{"compound": "ScNbRh2Bi2", "space_group": "Pmn21", "method": "DFT-r2SCAN", "electron effective mass for density of states calculations [m_e]": 1.4, "effective DOS N_c (T = 300 K) [per cm³]": 4.1e+19, "energy separation to the next conduction band [eV]": 0.00, "effective hole mass [m_e]": 0.67, "m_dh* [m_e]": 1.3, "hole effective density of states (Nv) at room temperature [per cm³]": 3.8e+19}
{"compound": "CdGaSbS", "space_group": "R3m, rhombohedral", "system": "C replacing Sb (C_Sb)", "method": "DFT-HSE06", "(0/1−) defect level above the top of the valence band [eV]": 0.03, "(0/1−) defect level below the bottom of the conduction band [eV]": 0.88}
{"compound": "ZnBeGe2N4", "space_group": "Pc", "method": "DFT-r2SCAN", "volume per atom [Å³/atom]": 10.2}
{"compound": "Ti3Ta2Nb2", "space_group": "C2/m, monoclinic", "method": "DFT-r2SCAN", "volume per atom [Å³/atom]": 17.6}
{"compound": "Cd3In2GaSb3S3", "space_group": "Cm, monoclinic", "method": "DFT-PBEsol", "formation energy [eV/atom]": -0.32}
{"compound": "Ni2Cu3In", "space_group": "P6/mmm, hexagonal", "method": "DFT-r2SCAN", "average Ni Bader charge [e]": -0.20, "average Cu Bader charge [e]": -0.08, "average In Bader charge [e]": 0.64}
{"compound": "W2B", "space_group": "I4/mcm", "method": "DFT-r2SCAN", "mass per unit volume [g cm⁻³]": 17.09, "energy above the convex hull of competing phases [meV per atom]": -13, "crystal binding energy relative to isolated atoms [eV/atom]": 7.64, "DOS at E_F [per eV per atom]": 0.54, "measured": "density = 17.09 g/cm³"}
{"compound": "L12 Mn3Ir", "space_group": "Pm-3m, cubic", "method": "revPBE+D3", "spin contribution to the Mn magnetic moment [μB]": 2.56, "measured": "ordered moment = 2.6 μB (L12 (AuCu3 type), for Mn)"}
{"compound": "ZnSi0.5Sn0.5As2", "space_group": "I-42d, tetragonal", "system": "random substitutional alloy", "method": "DFT-HSE06", "calculated fundamental gap including spin–orbit effects [eV]": 1.26}
{"compound": "YSb3Se6", "space_group": "P21/m", "system": "(001) surface", "method": "r²SCAN+rVV10", "E_surf [J/m^2]": 0.25}
{"compound": "Sr2Zn5In", "space_group": "Cmcm", "method": "DFT-r2SCAN", "ω_p [eV]": 3.50, "Fermi velocity v_F (rms) [×10⁵ m/s]": 4.52, "bulk resistivity × electron mean free path [×10⁻¹⁶ Ω m²]": 20.1, "minimum plasma energy ħω_p [eV]": 2.57, "maximum plasma energy ħω_p [eV]": 4.30, "ρλ product along the best axis [×10⁻¹⁶ Ω m²]": 13.8}
{"compound": "InSbS3", "space_group": "Pnma, orthorhombic", "method": "DFT-HSE06", "calculated smallest direct gap [eV]": 2.27}
{"compound": "AsSeBr", "space_group": "P21/m, monoclinic", "method": "DFT (LDA)", "shear modulus (VRH average) [GPa]": 14.85, "isotropic Young's modulus in the Voigt–Reuss–Hill (VRH) scheme [GPa]": 38.02, "Poisson's ratio (Voigt–Reuss–Hill average)": 0.280}
{"compound": "Y2Zn7Al", "space_group": "P-4m2, tetragonal", "method": "DFT-r2SCAN", "V_zz(Y) [×10²¹ V/m²]": 3.93, "asymmetry parameter of the electric field gradient at Y": 0.06, "V_zz(Al) [×10²¹ V/m²]": -1.20, "asymmetry parameter of the electric field gradient at Al": 0.00, "absolute value of the nuclear quadrupole coupling constant of aluminum [MHz]": 4.26, "maximum aluminum nuclear quadrupole resonance (NQR) frequency [MHz]": 1.28}
{"compound": "Hg2P3Cl", "space_group": "C2/c, monoclinic", "system": "free holes", "method": "r²SCAN+SOC", "Seebeck coefficient α for a doping density of 1e+18/cm³ at 600 K [uV/K]": 602, "Seebeck coefficient α for a doping density of 1e+19/cm³ at 600 K [uV/K]": 405, "Seebeck coefficient α for a doping density of 1e+20/cm³ at 600 K [uV/K]": 217, "Seebeck coefficient α for a doping density of 1e+21/cm³ at 600 K [uV/K]": 86}
{"compound": "In2AlBAs4", "space_group": "Amm2, orthorhombic", "system": "(001) biaxial strain, ε = +0.75%", "method": "N12", "lowest zone-centre optic mode frequency (negative when imaginary) [cm^-1]": 47.39}
{"compound": "KLaP2S6", "space_group": "P21/c, monoclinic", "method": "DFT-r2SCAN", "remark": "without LO-TO splitting", "highest Γ-point phonon frequency [cm^-1]": 643}
{"compound": "LaPtSi2(111) surface", "space_group": "Cmcm, orthorhombic", "method": "DFT-r2SCAN", "E_vac − E_F [eV]": 3.97}
{"compound": "Rh2SnAs", "space_group": "P21/c, monoclinic", "method": "DFT-r2SCAN", "calculated fundamental gap including spin–orbit effects [eV]": 0.00}
{"compound": "SnGe", "space_group": "P3m1, trigonal", "method": "GFN1-xTB (tight binding)", "volume per atom [Å³/atom]": 28.6}
{"compound": "Y2Au3Al", "space_group": "Fmmm", "method": "DFT-r2SCAN", "V_zz(Al) [×10²¹ V/m²]": 5.05, "asymmetry parameter of the electric field gradient at Al": 0.07, "absolute value of the nuclear quadrupole coupling constant of aluminum [MHz]": 17.9, "maximum aluminum nuclear quadrupole resonance (NQR) frequency [MHz]": 5.37}
{"compound": "Ba2CuO3(110) surface", "space_group": "Immm, orthorhombic", "method": "r²SCAN+rVV10", "E_surf [J/m^2]": 0.73}
{"compound": "Sr2Sb2O2Se3", "space_group": "C2/m, monoclinic", "method": "HSE06+SOC", "intrinsic Seebeck coefficient along the direction of highest electrical conductivity at 600 K [uV/K]": -551, "intrinsic Seebeck coefficient along the direction of highest electrical conductivity at 900 K [uV/K]": -316, "600 K undoped thermopower along the axis of second-highest σ [uV/K]": 450, "900 K undoped thermopower along the axis of second-highest σ [uV/K]": 310, "intrinsic thermopower along the third most conductive direction at 600 K [uV/K]": 772, "intrinsic thermopower along the third most conductive direction at 900 K [uV/K]": 555}
{"compound": "GdHfF7", "space_group": "P21, monoclinic", "system": "Gd-155 Moessbauer spectrometry", "method": "DFT-r2SCAN", "Gd isomer shift relative to the SmPd3 source [mm/s]": 0.63, "Mössbauer quadrupole coupling of gadolinium [mm/s]": 3.64, "V_zz(Gd) [×10²¹ V/m²]": 8.27, "asymmetry parameter of the electric field gradient at Gd": 0.78}
{"compound": "BaZn3(BO3)2F2", "space_group": "P-3", "method": "DFT-r2SCAN", "gravimetric heat capacity at constant volume (298 K) [J/(g K)]": 0.511}
{"compound": "Al2Se3", "space_group": "Cc, monoclinic", "system": "As replacing Se (As_Se), 4a site at (0.36, 0.41, 0.12)", "method": "r²SCAN with HSE06 band edges", "remark": "further charges may be stable", "unpaired electron count at charge 0": 1, "unpaired electron count at charge -1": 0.00}
{"compound": "La6UO12", "space_group": "R-3, rhombohedral", "system": "free holes", "method": "r²SCAN+SOC", "remark": "The holes are so heavy that they may hop rather than move in bands, which the calculation assumes", "Seebeck coefficient α for a doping density of 1e+18/cm³ at room temperature [uV/K]": 806, "Seebeck coefficient α for a doping density of 1e+19/cm³ at room temperature [uV/K]": 608, "Seebeck coefficient α for a doping density of 1e+20/cm³ at room temperature [uV/K]": 409, "Seebeck coefficient α for a doping density of 1e+21/cm³ at room temperature [uV/K]": 209}
{"compound": "SrPtSi2", "space_group": "R-3m, rhombohedral", "method": "DFT-r2SCAN", "formation energy [eV/atom]": -0.78}
{"compound": "SrPd2Zn", "space_group": "R-3m, rhombohedral", "method": "DFT-r2SCAN", "remark": "metallic, and in good metals electrons carry most of the heat", "electronic thermal conductivity κ_e at room temperature estimated using the Wiedemann-Franz law [W m⁻¹ K⁻¹]": 100, "bulk-to-shear modulus ratio": 2.15, "compressional wave velocity [km/s]": 3.67, "transverse wave speed c_T [km/s]": 1.97, "v_m [km/s]": 2.20, "Debye temperature θ_D [K]": 235, "minimum lattice thermal conductivity [W m⁻¹ K⁻¹]": 0.54}
{"compound": "largely disordered PtY on amorphous Al2O3 with 2 O/nm² between them", "method": "DFT-r2SCAN", "remark": "a learned potential made the glass", "vacuum WF of the gate electrode with the dielectric removed [eV]": 3.310, "unrelaxed W_sep [J/m^2]": 3.752}
{"compound": "SrAuAl4Ge2", "space_group": "R-3m", "system": "(10-14) surface, ending in Al over Al and Ge", "method": "DFT-r2SCAN", "direction-averaged surface stress (tensile positive) [N/m]": 0.6}
{"compound": "LiNpCl6", "space_group": "C2/m, monoclinic", "method": "r²SCAN+rVV10", "energy above hull (E_hull) [meV per atom]": 22, "crystal binding energy relative to isolated atoms [eV/atom]": 3.71, "mass per unit volume [g cm⁻³]": 3.68, "E_form (SOC) [eV/atom]": -1.927}